AgAuTe₂ (#164) / r2SCAN+rVV10 / density: 9.48 g/cm³ / signed distance to the hull of all other phases (positive above): 127 meV per atom / E_coh: 2.95 eV/atom / electronic DOS g(E_F): 0.55 per eV per atom